Simulation summary

Q: What does GGA-PBEsol give for CsCl-type NiAl (ε_[111] = +1%, uniaxial)?
A: The lowest zone-center optical phonon frequency (negative if imaginary) is 288.9 1/cm.

Q: What does r²SCAN give for Be3P4O13 [#1]?
A: The r2SCAN electronic dielectric constant is 2.33.

Q: What does GGA-PBEsol give for ScGaAl2N4 [#99] (ε_[001] = +2%, uniaxial)?
A: The average volume per atom is 9.5 A^3/atom.

Q: What does r2SCAN+rVV10 give for KNaCl2 [#141]?
A: The wavenumber of the softest optical phonon is 62 1/cm, the wavenumber of the highest vibrational mode at the Brillouin zone center with TO–LO splitting is 261 1/cm and the frequency of Na vibrating in phase with its periodic images is 136 1/cm.

Q: What does GGA-PBEsol give for FeCo6 [#166] (under biaxial strain of +1.5% in the (0001) plane)?
A: The DOS within ~0.2 eV of EF is 1.109 states/eV per atom, the spin polarisation near the Fermi level is -65.56 %, the largest atomic spin magnetic moment is 2.412 μ_B, the strain-induced change in total energy is 6.437 meV per atom and the average in-plane stress (tensile positive) is 6.453 GPa.

Task: estimate the a switching path (energies and Berry phases in r2SCAN+rVV10) result for beta-CuI [#186].
Answer: theoretical polarization switching field 33.9 MV/cm

Task: estimate the HSE result for layered perovskite NaYTiO4 [#113].
Answer: calculated E_gap 4.26 eV

Task: estimate the r²SCAN result for a Va_{P}⁰ center in InAl2N2P [#156] (24-atom supercell, referenced to the pure elements).
Answer: defect formation enthalpy ΔHf 2.68 eV

Q: What does r²SCAN give for NaFe3O2N2 [#166] (remark: the magnetic order is undecided)?
A: The net spin moment is 0.00 Bohr magnetons per atom.

Q: What does r²SCAN give for Li2Hg2Zn [#83]?
A: The net spin moment is 0.00 Bohr magnetons per atom.

Task: estimate the HSE result for CsSrCl3 [#74].
Answer: calculated E_gap 6.61 eV

Q: What does r²SCAN give for K2Lu2MnO5 [#160]?
A: The site magnetic moment (max.) is 3.90 μ_B and the magnetic energy difference ΔE = E_other − EFM (lowest-energy other order) is -184 meV per magnetic atom.

Task: estimate the revPBE result for the (010) surface of VSi [Amm2] (10.5 Å film).
Answer: DOS within ~0.2 eV of EF 0.690 states/eV per atom

Task: estimate the GGA-PBE result for AlCrO3 [#161].
Answer: mass density 4.51 g/cc and E_coh 5.83 eV/atom

Task: estimate the r²SCAN result for Ge2SiTe3 [P3m1].
Answer: mass density 5.67 g/cc and E_coh 3.14 eV/atom

Task: estimate the r2SCAN+D4 result for (H3O)Cl [#160].
Answer: net spin moment 0.00 Bohr magnetons per atom